DFT results

a dielectric-dependent hybrid + spin-orbit coupling gives KTa0.25Nb0.75O3/YLuO3 on PrScO3(001) a computed band gap of the first layer of 2.945 eV and a computed band gap of the second layer of 6.368 eV.